Simulation summary

Crystal  Space group  Case  Theory  Remark  Result
ScGeSi  #63  -  r²SCAN  -  atomic volume 17.7 Å^3/atom
ZrVGe₂  #123  -  GGA-PBEsol  -  lowest optical phonon frequency at Γ (imaginary shown as negative) 76.73 1/cm
Cs₂ZnGeS₄  #5  -  DD-RSH-CAM with spin-orbit coupling  -  calculated bandgap energy 5.32 eV
CaNi₂AlO₆  #40  -  r2SCAN+rVV10  -  atomic volume 11.2 Å^3/atom
B20 PdAl  -  -  PBEsol with the coupling to phonons  -  electronic heat capacity coefficient γel 1.42 mJ/(mol K²)
LiWO3(OH)  P-1  -  HSE  -  calculated Eg (direct) 5.10 eV
ordered Ac₂Te₂.₅S₀.₅  #11  -  r2SCAN+rVV10  -  formation energy with respect to competing phases 35 meV per atom
Rb₂ZnSnS₄  #82  -  r²SCAN  -  density 3.52 g/cc; cohesive energy per atom 3.31 eV/atom
BaTa₂Nb₂O₆  #123  -  r²SCAN  -  magnetization M 0.00 μB per atom
BaSr3CaO5  I4mm  -  r2SCAN+rVV10  -  calculated bandgap energy 2.79 eV
Sc₂GaN₃  #139  -  r²SCAN  -  density 5.121 g/cc; mean nearest-neighbour (NN) spacing 2.149 Å; unit-cell edge length a 3.148 Å; c 13.20 Å; average distance from the Ga site to its 6 nearest neighbors 2.201 Å
BAlN₂  #156  -  GGA-PBEsol  doubtful  mean phonon thermal conductivity κph at a temperature of 300 K 32.18 W/mK; lattice thermal conductivity perpendicular to the c axis at 300 K 26.58 W/mK; c-axis phonon thermal conductivity κph at T = 300 K 43.39 W/mK; Tr(κL)/3 at 300 K with zero isotopic mass variance 32.48 W/mK
NiCr₂S₄  #12  start: HSE06  G₀W₀@HSE06  -  bandgap from single-shot GW on top of HSE06 1.53 eV; spin-conserving Eg^dir (G0W0/HSE06) 1.72 eV; spin splitting of the conduction band edge (HSE06+G0W0) 0.75 eV; valence band edge spin splitting (HSE06+G0W0) 0.09 eV
CdHgSSe  P3m1  -  WC  -  atomic volume 27.0 Å^3/atom
KCuMoS₄  #125  -  HSE  -  calculated bandgap energy 1.49 eV
Cu₂In  #227  -  r²SCAN  -  density 9.17 g/cc; formation energy with respect to competing phases 2 meV per atom; cohesive energy per atom 3.43 eV/atom; electronic density of states at the Fermi level N(EF) 0.22 per eV per atom
PbSb2Te4  R-3m  -  r2SCAN+rVV10, at 0 K, by one route  -  spontaneous electric polarisation (Ps) 0.0 μC cm⁻²
orthorhombic perovskite BaZrS₃  -  -  r²SCAN  -  density 4.35 g/cc; formation energy with respect to competing phases -25 meV per atom; cohesive energy per atom 5.46 eV/atom
K₂Hg₃Se₄  #21  -  HSE  -  E_form -0.60 eV/atom
LaLuBi2O6  R3  -  HSE  -  calculated bandgap energy 4.19 eV
Pt₂InSn  #59  -  r²SCAN  -  E_form -0.63 eV/atom
wurtzite SiC  -  under biaxial strain of +1% in the (0001) plane  r2SCAN+D4  -  energy difference ΔE with respect to the unstrained lattice 3.837 meV per atom; direction-averaged in-plane stress σip (positive for tension) 6.144 GPa
Pa₂Zn  #140  -  GGA-PBE  -  E_form 0.03 eV/atom
ThFe₂C₂  #139  -  r²SCAN  the magnetic order is undecided  magnetization M 0.00 μB per atom